DFT results

With r2SCAN, we obtain for rhombohedral AmK6O6 [R-3] an E_hull of 0.0 meV per atom, an E_coh per atom of 3.68 eV per atom, a density ρ of 3.92 g/cm^3 and an E_form (SOC) of -1.859 eV per atom. With r2SCAN, we obtain for pyrite-type ruthenium diselenide an E_hull of 0.0 meV per atom, an E_coh per atom of 4.31 eV per atom and a density ρ of 8.08 g/cm^3. In the lab, it shows a cohesive energy of 4.59 eV per atom (heats of formation) and a density of 8.25 g/cm³ (pyrite).